- amorphous silicon boron oxide (B/(Si+B) = 0.31): r2SCAN with HSE06's shift (remark: a learned potential made the glass) calculated optical band gap (Tauc) 8.43 eV, optical constant n at 633 nm 1.465
- YFe2BSi (No. 107): DFT (PBEsol) (remark: doubtful: it relaxed to a cell whose proportions differ from the given one's by over 8%) V/N 12.8 Å³/atom
- Ag3F8(110) surface (No. 14): DFT (r2SCAN) (remark: perhaps lowered by a distortion) surface energy γ 0.33 J/m2
- Zr2Rh3Ge (No. 194): DFT (r2SCAN) 400–700 nm absorption cross section per volume of a sphere in water in the small-particle limit 12 μm²/μm³, 700–1350 nm absorption cross section per volume of a sphere in water in the small-particle limit 3.1 μm²/μm³
- KLaTe2 (No. 166): hybrid DFT (HSE06) calculated smallest valence-to-conduction band separation at the same k-point 2.85 eV, calculated band-gap energy (incl. SOC) 1.96 eV
- α-iron(III) oxide-hydroxide: r2SCAN+U net spin moment 0.00 μB/atom
- WB4 (P63/mmc): DFT (r2SCAN) optical reflectivity R at 450 nm 46 %, optical reflectivity R at 550 nm 52 %, optical reflectivity R at 633 nm 54 %, optical reflectivity R at 650 nm 54 %
- Cd2ZnO3 (No. 44): hybrid DFT (HSE06) n-type Fermi surface complexity factor Nv*K* from HSE06 0.9, HSE06 electron effective mass along the lightest direction 0.18 m_e, maximum eigenvalue of the electron effective mass tensor at the HSE06 level 0.20 m_e, assured electron complexity factor (HSE06) 0.9, assured electron density-of-states effective mass (HSE06) 0.18 m_e, limited electron m*_DOS (HSE06) 0.18 m_e